Simulation summary

- InCu2O4 in I4_1/a, tetragonal: DFT-r2SCAN volume of the unit cell (28 atoms) 288.7 Å³
- PtTiSc in P-62m, hexagonal: SevenNet-l3i5 (machine-learned potential) cell volume V (Z = 3) 169.7 Å³
- Al3InPSb3 in Pm, monoclinic: DFT-PBEsol unit cell volume 224.9 Å³, number of formula units Z 1
- WMoSeS3 in P3m1: r2SCAN+rVV10 unit cell volume 224.4 Å³, number of formula units Z 2, volume per atom 18.70 Å³
- C26H10F2N4S2 in P-1, triclinic: r2SCAN+rVV10 unit cell volume 477.8 Å³, number of atoms in the cell 44
- AlPd6Sb in Amm2, orthorhombic: DFT-r2SCAN volume of the unit cell (48 atoms) 736.7 Å³
- SnTi2N in R3m, rhombohedral: DFT-PBEsol unit cell volume (hexagonal axes, 12 atoms) 167.8 Å³
- Li3Sb5O13 in R3, rhombohedral: DFT-PBEsol conventional cell volume (hexagonal axes, Z = 3) 820.9 Å³, volume per atom 13.03 Å³
- Cu3Au-type Ag3Au: AM05 unit cell volume (Z = 1) 66.67 Å³, volume per atom 16.67 Å³
- Ni2U in Cmcm, orthorhombic: SevenNet-0 (machine-learned potential) unit cell volume 181.8 Å³, number of atoms in the cell 12
- Cd2Zn2HgSTe4 in P1, triclinic: DFT-PBEsol unit cell volume 591.1 Å³, number of atoms in the cell 20
- AlGaAsP in R3m, rhombohedral: DFT-HSE06 unit cell volume (hexagonal axes) 259.9 Å³, number of formula units Z 3
- SnAuPdZr in F-43m, cubic: AM05 volume of the conventional unit cell 293.7 Å³, number of atoms in the cell 16, volume per atom 18.35 Å³
- zinc-blende NiO in F-43m: rigid-ion Morse (force field) cell volume V (Z = 4) 95.05 Å³, volume per atom 11.88 Å³
- Zn4AuCuLa2Ge2 in Amm2, orthorhombic: r2SCAN+D3(BJ) conventional cell volume 381.6 Å³, number of atoms in the cell 20
- orthorhombic calcium chloride in Pnnm, orthorhombic: r2SCAN-L unit cell volume (Z = 2) 165.1 Å³, volume per atom 27.52 Å³
- MoHfN2 in P-6, hexagonal: DFT-PBEsol unit-cell volume 136.5 Å³, number of formula units Z 3
- RuCoSi4 in P4/mmm, tetragonal: SevenNet-0 (machine-learned potential) volume of the unit cell (Z = 1) 83.61 Å³
- Ni3Pt2Fe2 in Cmmm, orthorhombic: MACE-MPA-0 (machine-learned potential) cell volume (14 atoms) 181.1 Å³
- ZrAgF6 in Fm-3m: PET-MAD-S 1.6 (machine-learned potential) unit-cell volume 596.6 Å³, number of atoms in the cell 32
- MnMg5Se2Te4 in Cm, monoclinic: DFT-PBE unit cell volume 752.2 Å³, number of formula units Z 2
- zinc telluride in F-43m, cubic: Stillinger-Weber (force field) unit-cell volume (8 atoms) 227.1 Å³
- BaMgF4 in Cmcm: DFT-HSE06 cell volume V (Z = 4) 349.6 Å³
- Bi2GaTl in P4/mmm, tetragonal: DFT-PBEsol cell volume V 110.6 Å³, number of formula units Z 1, volume per atom 27.65 Å³
- Al2SeSCl2 in P-1, triclinic: HSE06+D3 unit cell volume (Z = 2) 318.2 Å³, volume per atom 26.52 Å³
- Ag3Au2 in C2/m, monoclinic: DFT-r2SCAN cell volume V (Z = 2) 173.7 Å³
- beta-cadmium diphosphide: DFT-PBEsol unit-cell volume (24 atoms) 547.2 Å³, volume per atom 22.80 Å³
- InAlSc2O6 in R3, rhombohedral: LAK volume of the conventional unit cell (hexagonal axes) 341.3 Å³, number of atoms in the cell 30
- MoZnN2 in P6_3/mmc, hexagonal: DFT-r2SCAN unit cell volume (Z = 2) 78.53 Å³, volume per atom 9.817 Å³
- In5Ti2 in P4/mbm, tetragonal: r2SCAN+rVV10 volume of the unit cell (Z = 2) 296.5 Å³
- sodium hydride in Fm-3m, cubic: DFT-PBEsol volume of the unit cell 110.0 Å³, number of formula units Z 4, volume per atom 13.75 Å³
- Hf3CN in R-3, rhombohedral: DFT-PBE volume of the unit cell (hexagonal axes, 30 atoms) 434.0 Å³, volume per atom 14.47 Å³